Simulation summary

r2SCAN run on Mn₂₂FeC₆ [Fm3̄m] finished: mean Bader charge (Mn) = 0.42 e, mean Bader charge (Fe) = -0.13 e, mean Bader charge (C) = -1.52 e